Compound, Symmetry, Case, Functional, Remark, Result
Ca2La2Mg3, Cmmm, -, r2SCAN, -, computed band gap 0.0 eV
Sr5P4, Cmce, electrons, r2SCAN+SOC, "The undoped crystal's own electrons and holes change the coefficient by 10 μV/K or more up to 10¹⁸ per cm³ at 900 K, and the second set's often at heavier doping and lower temperature too. Those values hang on the gap, and on giving electrons and holes the same relaxation time. r2SCAN usually makes a gap too narrow. HSE06 gives these bands a gap of 1.49 eV", Seebeck coefficient at 900 K (doping 1e+18 per cm³) -436 μV/K; Seebeck coefficient at 900 K (doping 1e+19 per cm³) -578 μV/K; Seebeck coefficient at 900 K (doping 1e+20 per cm³) -386 μV/K; Seebeck coefficient at 900 K (doping 1e+21 per cm³) -183 μV/K
CsHgPo, Immm, -, r2SCAN+rVV10, -, nearest neighbours (Hg–Hg) 2.76 Å; nearest neighbours (Hg–Po) 2.95 Å; nearest neighbours (Cs–Hg) 3.87 Å
VNi2Ir, I-4m2, -, r2SCAN, -, bulk modulus 272 GPa
Ti2Fe3Sn, P6_3/mmc, -, r2SCAN, -, "sizes of spin moments (with spin-orbit coupling, Ti) 1.13 μB; sizes of spin moments (with spin-orbit coupling, Fe) 2.48 μB; net spin moment (with spin-orbit coupling) 4.25 μB per formula unit"
Ba2AuIn3Ga4, P-4m2, -, r2SCAN, -, interband ε2 (0.5 eV) 66; interband ε2 (0.75 eV) 35; interband ε2 (1 eV) 24; interband ε2 (1.25 eV) 19; interband ε2 (1.5 eV) 25; interband ε2 (2 eV) 23
Tl2PbTcCl8, P-1, -, r2SCAN+rVV10, -, "sizes of spin moments (with spin-orbit coupling, Tc) 1.96 μB"
C34H22N6O14Zn4, P-1, -, r2SCAN+rVV10, -, energy above hull 201 meV/atom; cohesive energy 5.27 eV/atom; density 2.13 g/cm³
Na3InCl6, P-31c, -, r2SCAN+rVV10, -, energy above hull 0.0 meV/atom; cohesive energy 3.27 eV/atom; density 2.65 g/cm³
BaIrSi, Cmce, -, r2SCAN, -, field gradient Vzz (Ba) -9.96 ×10²¹ V/m²; field gradient's asymmetry (Ba) 0.27; quadrupole coupling size (Ba) 56.8 MHz; highest NQR line (Ba) 28.8 MHz; field gradient's asymmetry (Si) 0.98
BaRuF6, R-3m, -, r2SCAN, -, hole mass (in the ab plane) 42 m_e; hole mass (along c) 31 m_e
CaMnTi(PO4)3, Cc, -, r2SCAN+U, -, electron density of states mass 0.90 m_e; effective density of conduction states at 300 K 2.2e+19 per cm³; distance to the next conduction band of its spin 0.59 eV; distance to the conduction bottom of the other spin 1.09 eV; hole mass 2.3 m_e; hole density of states mass 2.0 m_e